First-principles data

Formula & Symmetry & System & Method & Remark & Result \\
\hline
SiC2N4 (110) (Pn-3m) with a NiSb (10-11) (P63/mmc) overlayer & - & - & r2SCAN+rVV10 & - & shortest distance across 1.90 Å; interface dipole -1.13 eV \\
rhombohedral Sn2Se3 & No. 166 & - & vdW-DF3-opt1 & - & volume 26 Å³/atom \\
orthorhombic TiRu3O8 & No. 71 & - & r2SCAN meta-GGA & - & shear modulus 102 GPa; Young's modulus 269 GPa; Poisson ratio 0.32; density 6.28 g/cm³; hydrostatic bulk modulus 254 GPa; universal anisotropy index 2.3 \\
CuScTe2 & R3m & - & r2SCAN+rVV10 & - & elastic constant (C11) 93.7 GPa; elastic constant (C12) 39.0 GPa; elastic constant (C13) 43.2 GPa; elastic constant (C33) 135 GPa; elastic constant (C44) 20.5 GPa; elastic constant (C14) -4.8 GPa \\
orthorhombic KIO2Cl2 & No. 63 & - & r2SCAN+rVV10 shifted to the HSE06 gap & - & refractive index at 589 nm (along a) 2.19; refractive index at 589 nm (along b) 1.66; refractive index at 589 nm (along c) 1.81 \\
Lu3AlO6 & Cmc21 & at 300 K & r2SCAN meta-GGA & - & median free path (heat carriers) 50 nm; median speed (heat carriers) 2.7 km/s; median lifetime (heat carriers) 16 ps \\
pyrochlore Mn2Sb2O7 & - & - & r2SCAN+rVV10 & not the ground state & largest spin moment on one atom 4.466 μB \\
orthorhombic K2PtS2 & No. 36 & - & r2SCAN meta-GGA & - & lowest optical phonon at the zone centre (negative if imaginary) 21.51 cm⁻¹; mean electronic relative permittivity 4.847; long-wavelength refractive index (mean over directions) 2.202 \\